| compound | symmetry | method | result |
|---|---|---|---|
| Bi4Sc2In6Ga4O21 | Cm | r2SCAN | lowest principal plasma energy 0.05 eV; solar absorptivity of a planar surface 55 %; visible light transmittance of a film 10 nm thick 80 %; reflectance at 633 nm 9 %; reflectance difference between polarizations at 633 nm 13 points; average interband ε_2 from 800 to 2500 nm 0.9 |
| Ni4Pd3Cu | P4mm, #99 | r2SCAN | heat of formation 0.01 eV atom⁻¹ |